Q: What does DFT-LDA give for Nb2 O9 Pb4 in P6₃/m?
A: The electron effective mass is 1.07 m_e.

Q: What does r2SCAN with HSE06 band edges give for v_O in O5 V2 in Cc (4a position (0.52, 0.16, 0.02), optimal growth conditions for forming this defect) (remark: further charges may be stable)?
A: The defect formation energy with EF halfway between the VBM and CBM is -1.16 eV.